compound  symmetry  system  theory  remark  result
Zr<sub>2</sub>NbC<sub>2</sub>  C2/m, no. 12  -  r2SCAN  -  elastic stiffness C46 -8.2 GPa
LaAcH<sub>6</sub>  R-3m, no. 166  -  r2SCAN  -  E<sub>form</sub> -0.67 eV atom⁻¹
SrCrO<sub>4</sub>  I4<sub>1</sub>/a, no. 88  p-type conduction  HSE06 + spin-orbit coupling  -  thermopower at 300 K for a doping level of 1e+18 cm⁻³ 739 uV/K; thermopower at 300 K for a doping level of 1e+19 cm⁻³ 540 uV/K; thermopower at 300 K for a doping level of 1e+20 cm⁻³ 343 uV/K; thermopower at 300 K for a doping level of 1e+21 cm⁻³ 153 uV/K
MnNi<sub>6</sub>Ga<sub>5</sub>  Cmmm, no. 65  -  r2SCAN  -  principal component of the electric field gradient at the manganese site 0.24 ×10²¹ V/m²; electric field gradient asymmetry η at the manganese nucleus 0.38; magnitude of C<sub>Q</sub>(Mn) 1.89 MHz; highest nuclear quadrupole resonance frequency of manganese 0.552 MHz
amorphous germanium-antimony-tellurium (34 at.% Ge, 19 at.% Sb and 47 at.% Te)  -  -  r2SCAN+rVV10  a learned potential made the glass; this method failed its lab check; its conductivities tend to be low  Allen-Feldman thermal conductivity at 300 K 0.159 W/m-K; thermal diffusivity at 300 K 0.125 mm²/s
ScAsS<sub>2</sub>  C2/c, no. 15  -  r2SCAN  -  average distance from the As site to its 2 nearest neighbors 2.503 Å
Bi<sub>2</sub>MoO<sub>6</sub> (100)/cubic ZnS (100)  -  -  r2SCAN+rVV10  -  work of separation (WoS) 1.07 J/m2; shortest interfacial contact distance 1.95 Å; interface dipole -1.32 eV
InGa<sub>3</sub>Te<sub>4</sub>  P6<sub>3</sub>mc, no. 186  -  r2SCAN+rVV10  -  energy above the ground-state hull 17 meV atom⁻¹; cohesive energy E<sub>c</sub> 3.12 eV atom⁻¹; density 5.47 g/cc; ΔH<sub>f</sub> (incl. SOC) -0.398 eV atom⁻¹